{"compound": "Rb₂Te₂Br", "space_group": "I4/mmm", "method": "PBEsol", "volume of the unit cell [Å³]": 372.6, "number of atoms in the cell": 10}
{"compound": "Sr₂InPaO₆", "space_group": "P2₁/c", "method": "r2SCAN", "cell volume V [Å³]": 298.6, "number of atoms in the cell": 20, "volume per atom [Å³]": 14.93}
{"compound": "SnGe₇", "space_group": "P-43m", "method": "SevenNet-l3i5 (machine-learned potential)", "unit cell volume [Å³]": 200.3, "number of formula units Z": 1, "volume per atom [Å³]": 25.04}
{"compound": "YCuSn", "space_group": "P6₃mc", "method": "PET-OMAD-S (machine-learned potential)", "unit cell volume (Z = 2) [Å³]": 124.7}